tetragonal YSi2 (101)/orthorhombic MgSiN2 (100) stack
functional: r2SCAN+rVV10 with HSE06 band edges
remark: this method failed a lab check: a barrier's change between two metals on one substrate
n-SBH: 2.95 eV
p-SBH: 2.64 eV